DFT results

[PBEsol+D3(BJ)] trigonal PtSn₂S₃Se₃ (#156) (remark: doubtful: it relaxed to a cell whose proportions differ from the given one's by over 8%): isotropic shear modulus μ (Hill approximation) = 28.17 GPa, E_VRH = 72.41 GPa, elastic stiffness c11 = 149.2 GPa, elastic stiffness c12 = 52.18 GPa, elastic stiffness c13 = 36.51 GPa